Mo6As5P (P-62m) by DFT-PBEsol -> unit-cell volume (Z = 1) 186.3 Å³, volume per atom 15.52 Å³
beta-K2O4S by revPBE -> conventional cell volume 498.1 Å³, number of formula units Z 4, volume per atom 17.79 Å³
triclinic C11H20N2Se3 (#1) by rVV10 -> cell volume V (Z = 1) 372.6 Å³, volume per atom 10.35 Å³
Ta3Se2 (I4/mmm) by r²SCAN+rVV10 -> unit cell volume 194.0 Å³, number of formula units Z 2, volume per atom 19.40 Å³